First-principles data

crystal & symmetry & theory & computed band gap [eV] \\
\hline
K4 Li1 Np3 O12 & Im-3m, no. 229 & HSE06 & 2.96 \\
Ca2InTaO6 & C2/m & HSE06 & 5.38 \\